Calculated properties

formula & symmetry & system & functional & result \\
\hline
Sc$_{0.35}$In$_{0.65}$NbO$_4$ & P2/c, no. 13 & substitutionally disordered alloy & HSE06 & gaps to the conduction edge at other points (near k = (0.44, 0, 0.47)) 5.25 eV; gaps to the conduction edge at other points (near k = (0.49, 0.5, 0.25)) 5.40 eV; gaps to the conduction edge at other points (near k = (0.37, 0, 0.05)) 5.42 eV \\
Bi$_{1.5}$In$_{0.5}$Se$_3$ & R$\bar{3}$m, no. 166 & substitutionally disordered alloy & HSE06 & gaps to the conduction edge at other points (zone-boundary point k = (0.5, 0, 0.5)) 1.86 eV \\